Simulation summary

| Formula | Symmetry | System | lab value | Functional | Remark | Result |
|---|---|---|---|---|---|---|
| BaGe3Pd5 | No. 63 | - | - | r2SCAN | - | energy above the convex hull 0.0 meV atom⁻¹; energy of cohesion 4.45 eV/atom; density of states at the Fermi energy 0.40 per eV per atom; band-structure Sommerfeld coefficient γ_band 8.46 mJ/(mol K²); mass per unit volume 8.70 g/cm^3 |
| BiCuSbSr | No. 129 | - | - | r2SCAN+rVV10 | - | energy above the convex hull 52 meV atom⁻¹; energy of cohesion 3.43 eV/atom; density of states at the Fermi energy 0.44 per eV per atom; band-structure Sommerfeld coefficient γ_band 4.16 mJ/(mol K²); mass per unit volume 7.43 g/cm^3; heat of formation with spin-orbit effects included -0.584 eV/atom |
| YMg2In3 | Cmmm | - | - | r2SCAN | - | energy above the convex hull 15 meV atom⁻¹; energy of cohesion 2.83 eV/atom; density of states at the Fermi energy 0.38 per eV per atom; band-structure Sommerfeld coefficient γ_band 5.34 mJ/(mol K²); mass per unit volume 5.66 g/cm^3 |
| CuScSe2 | No. 12 | - | - | r2SCAN | - | lowest zone-center optical phonon frequency (negative if imaginary) 78.09 1/cm; mean linear expansion coefficient α at 300 K 14.18 10⁻⁶/K; thermodynamic Grüneisen parameter γth at 300 K 1.377; constant-pressure heat capacity (Cp) at 300 K 96.48 J/(mol K); entropy at 298.15 K 141.64 J/(mol K) |
| amorphous Al–B–Si–Sr–O (21.1 at.% Al, 9.8 at.% B, 6.3 at.% Si, 2 at.% Sr and 60.9 at.% O) | - | - | - | r2SCAN+rVV10 | a learned potential made the glass | vibrational entropy at 300 K 1.66 k_B per atom; zero-point energy 102 meV atom⁻¹ |
| Ni3Pd3Pt2 | Immm | - | - | r2SCAN | - | energy above the convex hull 68 meV atom⁻¹; energy of cohesion 4.71 eV/atom; density of states at the Fermi energy 1.23 per eV per atom; band-structure Sommerfeld coefficient γ_band 23.28 mJ/(mol K²); mass per unit volume 13.5 g/cm^3; heat of formation with spin-orbit effects included -0.007 eV/atom |
| AgLa4 | No. 87 | - | - | r2SCAN | - | energy of cohesion 3.83 eV/atom; density of states at the Fermi energy 1.11 per eV per atom; band-structure Sommerfeld coefficient γ_band 13.15 mJ/(mol K²); mass per unit volume 6.44 g/cm^3 |
| In3Rh2Zr2 | No. 12 | - | - | r2SCAN | - | energy above the convex hull 76 meV atom⁻¹; energy of cohesion 4.79 eV/atom; density of states at the Fermi energy 0.53 per eV per atom; band-structure Sommerfeld coefficient γ_band 8.82 mJ/(mol K²); mass per unit volume 8.74 g/cm^3 |
| CuNbO8P2 | No. 11 | - | - | r2SCAN | - | vibrational entropy at 50 K 17 J/(mol K); vibrational entropy at 100 K 55 J/(mol K); vibrational entropy at 200 K 137 J/(mol K); vibrational entropy at 298 K 206 J/(mol K); vibrational entropy at 600 K 368 J/(mol K); vibrational entropy at 1000 K 508 J/(mol K) |
| Ca3Mn(SO4)2(OH)6·3H2O | No. 194 | - | - | r2SCAN+U | - | vibrational entropy at 50 K 28 J/(mol K); vibrational entropy at 100 K 119 J/(mol K); vibrational entropy at 200 K 318 J/(mol K); vibrational entropy at 298 K 490 J/(mol K); vibrational entropy at 600 K 896 J/(mol K); vibrational entropy at 1000 K 1256 J/(mol K) |
| ScNiSn | P-62m | - | - | r2SCAN | - | energy above the convex hull 0.0 meV atom⁻¹; energy of cohesion 4.63 eV/atom; density of states at the Fermi energy 0.29 per eV per atom; band-structure Sommerfeld coefficient γ_band 2.04 mJ/(mol K²); mass per unit volume 7.02 g/cm^3; heat of formation with spin-orbit effects included -0.646 eV/atom |
| Al3Ga2Sr | No. 12 | - | - | r2SCAN | - | energy above the convex hull 77 meV atom⁻¹; energy of cohesion 3.33 eV/atom; density of states at the Fermi energy 0.36 per eV per atom; band-structure Sommerfeld coefficient γ_band 5.16 mJ/(mol K²); mass per unit volume 4.11 g/cm^3 |
| Ti2Cu3Al | Cmmm | (010) surface, 6.3 Å film | - | PBEsol+DMFT | - | electronic heat capacity coefficient 19.692 mJ/(mol K²) |
| Y6Au2C | P21/c | - | - | r2SCAN | - | energy above the convex hull 5 meV atom⁻¹; energy of cohesion 4.96 eV/atom; density of states at the Fermi energy 1.13 per eV per atom; band-structure Sommerfeld coefficient γ_band 24.03 mJ/(mol K²); mass per unit volume 6.80 g/cm^3; heat of formation with spin-orbit effects included -0.631 eV/atom |
| FeIr5 | Cmmm | +1.2% uniaxial strain along [100] | - | PBEsol+DMFT | - | electronic heat capacity coefficient 24.768 mJ/(mol K²) |
| CoS3V (100) surface | No. 11 | slab thickness = 5.8 Å | - | PBEsol+DMFT | - | electronic heat capacity coefficient 23.780 mJ/(mol K²) |
| AgBTi | No. 164 | - | - | r2SCAN | - | energy above the convex hull 77 meV atom⁻¹; energy of cohesion 5.10 eV/atom; density of states at the Fermi energy 0.44 per eV per atom; band-structure Sommerfeld coefficient γ_band 3.12 mJ/(mol K²); mass per unit volume 7.02 g/cm^3 |
| amorphous IrTiZr (atomic ratio Ir:Ti:Zr = 39:33:28) | - | - | - | r2SCAN | a learned potential made the glass | DOS at EF 0.83 per eV per atom; band-structure Sommerfeld coefficient γ_band 2.4 ×10⁻⁴ k_B/K per atom |
| Chevrel-phase Mo6Se8Sr | - | - | - | r2SCAN | - | energy above the convex hull 0.0 meV atom⁻¹; energy of cohesion 4.57 eV/atom; density of states at the Fermi energy 0.57 per eV per atom; band-structure Sommerfeld coefficient γ_band 20.1 mJ/(mol K²); mass per unit volume 6.58 g/cm^3 |
| Ta4NbW5 | P4/mmm | - | - | PBEsol+DMFT | - | electronic heat capacity coefficient 18.06 mJ/(mol K²) |
| Al2STe2 | No. 44 | - | - | PET-OMAD-S (machine-learned potential) | - | lowest zone-center optical phonon frequency (negative if imaginary) 72.73 1/cm; mean linear expansion coefficient α at 300 K 6.699 10⁻⁶/K; thermodynamic Grüneisen parameter γth at 300 K 0.343; constant-pressure heat capacity (Cp) at 300 K 113.05 J/(mol K); entropy at 298.15 K 171.30 J/(mol K) |
| Ni3Rh4W | No. 51 | - | - | r2SCAN | - | energy above the convex hull 81 meV atom⁻¹; energy of cohesion 5.53 eV/atom; density of states at the Fermi energy 1.03 per eV per atom; band-structure Sommerfeld coefficient γ_band 19.44 mJ/(mol K²); mass per unit volume 12.45 g/cm^3; heat of formation with spin-orbit effects included -0.061 eV/atom |
| BaMn2C2 | I4/mmm | (101) surface, 10.2 Å film | - | PBEsol+DMFT | - | electronic heat capacity coefficient 31.260 mJ/(mol K²) |
| GeYZr | No. 129 | - | - | r2SCAN | - | energy above the convex hull 9 meV atom⁻¹; energy of cohesion 5.37 eV/atom; density of states at the Fermi energy 0.67 per eV per atom; band-structure Sommerfeld coefficient γ_band 4.77 mJ/(mol K²); mass per unit volume 6.03 g/cm^3 |
| ScF3 (scandium fluoride) | No. 191 | - | ScF3 (Pm-3m): standard entropy = 92 J/(mol K) (298 K) | r2SCAN | - | vibrational entropy at 50 K 8.8 J/(mol K); vibrational entropy at 100 K 29.2 J/(mol K); vibrational entropy at 200 K 68.4 J/(mol K); vibrational entropy at 298 K 99.6 J/(mol K); vibrational entropy at 600 K 162.4 J/(mol K); vibrational entropy at 1000 K 212.0 J/(mol K) |
| Ag6CoF12 | P-1 | - | - | r2SCAN+U | - | heat capacity Cv at 50 K 148 J/(mol K); heat capacity Cv at 100 K 279 J/(mol K); heat capacity Cv at 200 K 395 J/(mol K); heat capacity Cv at 298 K 433 J/(mol K); heat capacity Cv at 600 K 464 J/(mol K); heat capacity Cv at 1000 K 469 J/(mol K) |
| tetragonal lanthanum oxychloride (LaOCl) | No. 129 | - | - | r2SCAN | - | heat capacity Cv at 50 K 17.1 J/(mol K); heat capacity Cv at 100 K 39.6 J/(mol K); heat capacity Cv at 200 K 59.4 J/(mol K); heat capacity Cv at 298 K 66.6 J/(mol K); heat capacity Cv at 600 K 72.6 J/(mol K); heat capacity Cv at 1000 K 74.1 J/(mol K) |
| Mg2AgAlTe4 | I-42m | - | - | PBEsol | - | lowest zone-center optical phonon frequency (negative if imaginary) 36.60 1/cm; ε∞ (isotropic average) 7.016; mean linear expansion coefficient α at 300 K 4.254 10⁻⁶/K; thermodynamic Grüneisen parameter γth at 300 K 0.435; constant-pressure heat capacity (Cp) at 300 K 188.56 J/(mol K); entropy at 298.15 K 324.16 J/(mol K) |
| cubic perovskite BaNbO3 | - | P = 10 GPa | - | r2SCAN | - | lowest zone-center optical phonon frequency (negative if imaginary) 153.3 1/cm; mean linear expansion coefficient α at 300 K 4.893 10⁻⁶/K; thermodynamic Grüneisen parameter γth at 300 K 1.333; constant-pressure heat capacity (Cp) at 300 K 100.15 J/(mol K); entropy at 298.15 K 102.30 J/(mol K) |
| As4HfNi3PdTi2 | No. 6 | - | - | r2SCAN | - | energy above the convex hull 33 meV atom⁻¹; energy of cohesion 4.87 eV/atom; density of states at the Fermi energy 0.19 per eV per atom; band-structure Sommerfeld coefficient γ_band 4.8 mJ/(mol K²); mass per unit volume 8.39 g/cm^3; heat of formation with spin-orbit effects included -0.752 eV/atom |
| SSiY2 | No. 141 | - | - | r2SCAN | - | energy above the convex hull 17 meV atom⁻¹; energy of cohesion 5.58 eV/atom; density of states at the Fermi energy 0.15 per eV per atom; band-structure Sommerfeld coefficient γ_band 1.44 mJ/(mol K²); mass per unit volume 4.24 g/cm^3 |
| LiO3U | No. 161 | - | - | r2SCAN+U | - | heat capacity Cv at 50 K 19.0 J/(mol K); heat capacity Cv at 100 K 44.5 J/(mol K); heat capacity Cv at 200 K 82.5 J/(mol K); heat capacity Cv at 298 K 100.5 J/(mol K); heat capacity Cv at 600 K 117.5 J/(mol K); heat capacity Cv at 1000 K 122.0 J/(mol K) |